DFT results

r2SCAN gives Rb3NpO4(OH)2·3H2O (C2/c) a net spin moment of 0.00 Bohr magnetons per atom.

r2SCAN gives Li2EuGeS4 (I-42m) a net spin moment of 0.88 Bohr magnetons per atom.

r2SCAN gives Nd3WO6(BO3) (P63) (remark: 4f moments left out) a net spin moment of 0.00 Bohr magnetons per atom.

r2SCAN gives YSc2Sn (P4/mmm) a net spin moment of 0.65 Bohr magnetons per atom.

r2SCAN predicts that Na4PbNiO3 (P4/mmm) has a net spin moment of 0.00 Bohr magnetons per atom.

HSE06+D3 gives CNI (R3m) a net spin moment of 0.00 Bohr magnetons per atom.

mBEEF gives HoFe2B2 (I4/mmm) a net spin moment of 1.14 Bohr magnetons per atom.

r2SCAN gives Zr3ZnO (Pm-3m) a net spin moment of 0.00 Bohr magnetons per atom.

WC gives NpNi2Si2 (I4/mmm) a net spin moment of 0.00 Bohr magnetons per atom.

r2SCAN gives TlGe2PTe4 (R3m) a net spin moment of 0.00 Bohr magnetons per atom.

r²SCAN+U gives Pb4Cu2O5 (C2/c) a net spin moment of 0.00 Bohr magnetons per atom.

r2SCAN gives FeB-type MnB (Pnma) (+1.5% biaxial strain in the (010) plane, other dimensions held) a net spin moment of 1.07 Bohr magnetons per atom. Experiment gives unstrained MnB (Pnma) a saturation moment per atom of 0.96 μB (0 K).

r²SCAN+rVV10 gives C14H26NiO6 (P-1) a net spin moment of 0.04 Bohr magnetons per atom.

PBEsol+SOC predicts that NiMoCl6 (R-3) has a net spin moment of 0.00 Bohr magnetons per atom.

r²SCAN+rVV10 predicts that C8H9CuN5O3S (P-1) has a net spin moment of 0.04 Bohr magnetons per atom.

r2SCAN predicts that Sc3GeAs2 (Immm) has a net spin moment of 0.00 Bohr magnetons per atom.

r2SCAN gives YZr6N8 (Fm-3m) a net spin moment of 0.00 Bohr magnetons per atom.

r2SCAN gives RaSn (Cmcm) a net spin moment of 0.00 Bohr magnetons per atom.

HSE06 gives Heusler TiCo2Al (Fm-3m) (remark: doubtful) a net spin moment of 0.25 Bohr magnetons per atom. As measured, it has a saturation moment per atom of 0.177 μB (L2_1).

r²SCAN+rVV10 gives Mg2HgO3 (Pmmn) a net spin moment of 0.00 Bohr magnetons per atom.

r²SCAN+rVV10 gives MnGa2TeSe3 (P1) a net spin moment of 0.00 Bohr magnetons per atom.

PBEsol predicts that LiMgCoPb (F-43m) (with the lattice vectors of LiMgPtPb) has a net spin moment of 0.16 Bohr magnetons per atom.

r²SCAN+rVV10 predicts that C34H28Cl4Cu2N2O8 (P-1) has a net spin moment of 0.00 Bohr magnetons per atom.

HSE06+D3 gives InSnAsSe (R3m) a net spin moment of 0.00 Bohr magnetons per atom.

r2SCAN gives Gd2CuZnAs2O2 (P-4m2) a net spin moment of 0.00 Bohr magnetons per atom.

r2SCAN gives FeSc2S4 (Fd-3m) a net spin moment of 0.00 Bohr magnetons per atom.

PBEsol predicts that TiMnCo6 (P4/mmm) (+1.5% biaxial strain in the (001) plane, other dimensions held) (remark: doubtful) has a net spin moment of 0.29 Bohr magnetons per atom.

r2SCAN gives MgMnCoPt (F-43m) a net spin moment of 1.28 Bohr magnetons per atom.

HSE06 predicts that YTi2Ga2(100) surface (I4/mmm) (d_slab = 4.0 Å) has a net spin moment of 0.66 Bohr magnetons per atom.

r²SCAN+U predicts that Ca3Fe3SbSi2O14 (P321) has a net spin moment of 0.22 Bohr magnetons per atom.

r2SCAN gives LaHfNi10 (Pmmm) a net spin moment of 0.27 Bohr magnetons per atom.

r2SCAN gives TmCoB (P4/nmm) (remark: 4f moments left out) a net spin moment of 0.00 Bohr magnetons per atom.